Computed values

Crystal	Space group	System	Theory	Result
Al2O3	C2/m	Mg migration by the vacancy mechanism, θ-phase, on Al's site, paired with a vacancy of Al, charge -4	r2SCAN	migration barrier along [0 1 0] 2.54 eV; max. ETS over solute jumps 2.36 eV; upper limit of the migration energy within the (0 0 1) plane 3.25 eV; upper bound to the energy barrier for migration in three dimensions 3.39 eV
Y2O3	Ia-3	Ti migration by the interstitial mechanism, bixbyite, charge +2, unpaired electrons: 2	r2SCAN	migration barrier in all three dimensions 2.01 eV